{"compound": "ordered Mg0.5Zn0.5Zr3", "space_group": "P4/mmm, No. 123", "method": "DFT-r2SCAN", "colour CIELAB (L*)": 80, "colour CIELAB (a*)": 2, "colour CIELAB (b*)": 6, "colour CIELAB (C*)": 6}
{"compound": "KNdS2O8", "space_group": "P-1, No. 2", "system": "evaluated at temperature T = 300 K", "method": "DFT-r2SCAN", "lattice thermal conductivity (a) [W/(m K)]": 1.0, "lattice thermal conductivity (b) [W/(m K)]": 1.1, "lattice thermal conductivity (c) [W/(m K)]": 0.81}
{"compound": "CoCuP", "space_group": "P4/nmm", "method": "DFT-r2SCAN", "field gradient Vzz (Co) [×10²¹ V/m²]": -0.81, "field gradient's asymmetry (Co)": 0.00, "quadrupole coupling size (Co) [MHz]": 8.27, "highest NQR line (Co) [MHz]": 1.77, "field gradient Vzz (Cu) [×10²¹ V/m²]": -3.04, "field gradient's asymmetry (Cu)": 0.00}
{"compound": "VB3", "space_group": "R-3m", "method": "SCAN", "theoretical band gap [eV]": 0.0}
{"compound": "intermetallic WRuCu2", "space_group": "Ama2, No. 40", "method": "SevenNet-l3i5 (machine-learned potential)", "volume [Å³/atom]": 13}
{"compound": "Tl2InCl5", "space_group": "C2/c", "method": "r²SCAN+rVV10", "electrons per atom (filled shells, Tl 6s)": 1.9, "band centre from the valence band top (filled shells, Tl 6s) [eV]": -2.72, "electrons per atom (filled shells, Tl 6p)": 0.7, "electrons per atom (filled shells, In 5s)": 0.8, "band centre from the valence band top (filled shells, In 5s) [eV]": -6.38, "electrons per atom (filled shells, In 5p)": 1.4}
{"compound": "intermetallic MgRuSn", "space_group": "I4mm, No. 107", "method": "DFT-r2SCAN", "interband ε2 (0.5 eV)": 1.8, "interband ε2 (0.75 eV)": 9.4, "interband ε2 (1 eV)": 11, "interband ε2 (1.25 eV)": 9.7, "interband ε2 (1.5 eV)": 9.1, "interband ε2 (2 eV)": 28}
{"compound": "MgInAlTe4 (magnesium indium aluminum telluride)", "space_group": "I-4, No. 82", "method": "PET-MAD-S 1.6 (machine-learned potential)", "lowest optical phonon at the zone centre (negative if imaginary) [cm⁻¹]": 55.77, "mean lattice thermal conductivity at 300 K [W/(m K)]": 4.138, "lattice thermal conductivity across the c axis at 300 K [W/(m K)]": 3.580, "lattice thermal conductivity along the c axis at 300 K [W/(m K)]": 5.255, "mean lattice thermal conductivity at 300 K with a single isotope of each element [W/(m K)]": 4.224}